First-principles data

DFT-PBE predicts that InP has a harmonic mean of the directional hole effective masses of 0.127 mₑ. In the lab, it shows a hole mass of 0.4 m_e (sphalerite).

GLLB-SC gives ordered GaP0.5As0.5 (space group P3m1, no. 156) ((0001) in-plane biaxial strain of +3%) a harmonic mean of the directional hole effective masses of 0.191 mₑ.

optB88-vdW gives B1 SrS (uniaxial strain ∥ [111]: +2.4%, transverse dimensions constant) a harmonic mean of the directional hole effective masses of 0.544 mₑ, an E_strain of 4.365 meV/atom and an applied uniaxial stress (σ > 0 for tension) of 2.091 GPa.

mBJ gives ordered In0.25Al0.25Ga0.5As0.5Sb0.5 (space group Pm, no. 6) a harmonic mean of the directional hole effective masses of 0.178 mₑ.

DFT (LDA) gives K5SCl3 (space group P-62m, no. 189) (remark: doubtful) a harmonic mean of the directional hole effective masses of 1.751 mₑ.

AM05+U predicts that Na2ZnGeO4 (space group C2/m, no. 12) (remark: doubtful) has a harmonic mean of the directional hole effective masses of 1.808 mₑ.

PW91 predicts that PbGeSSe (space group Pmc21, no. 26) ((010) in-plane biaxial strain of -0.5%) has a harmonic mean of the directional hole effective masses of 0.498 mₑ.

DFT-PBEsol predicts that MgInAlO4 (space group R3m, no. 160) has a harmonic mean of the directional hole effective masses of 2.518 mₑ, a G_Hill of 67.57 GPa, an E_Hill of 178.7 GPa, a C11 of 255.5 GPa and a C12 of 132.1 GPa.

DFT-PBEsol gives Lu2CdSe4 (space group Fd-3m) (+1.5% biaxial strain in the (110) plane) a harmonic mean of the directional hole effective masses of 0.269 mₑ, an E_strain of 3.309 meV/atom and an average of the two in-plane principal stresses (tension taken as positive) of 1.386 GPa.

LAK gives ScYN2 (space group P4/nmm, no. 129) a harmonic mean of the directional hole effective masses of 0.385 mₑ.

DFT-PBEsol predicts that ordered PbZr0.5Ti0.5O3 (space group Pmm2, no. 25) ((001) in-plane biaxial strain of +0.5%) (remark: doubtful) has a harmonic mean of the directional hole effective masses of 0.523 mₑ.

GLLB-SC gives PbSnF2Cl2 (space group P4mm) a harmonic mean of the directional hole effective masses of 1.211 mₑ.